Calculations on L21 MnCo2Al (+2.4% (111) biaxial strain) with DFT (PBEsol) yield a lowest optical phonon at the zone centre (negative if imaginary) of 221.3 cm⁻¹.
Calculations on the Pt3Ti/amorphous ZrO2 interface with r2SCAN with HSE06 band edges (remark: a learned potential made the glass; doubtful) yield a hole barrier of 3.249 eV.
Calculations on Co2Al5 (space group R-3m) (in the ferromagnetic phase) with DFT-LDA yield a net magnetic moment of 0.1 μB/atom.
With r2SCAN with the coupling to phonons, we obtain for Sm3ZnO (space group Cmcm) a Sommerfeld coefficient γ in r2SCAN, with any correction for spin-orbit coupling of 12.56 mJ/(mol K²).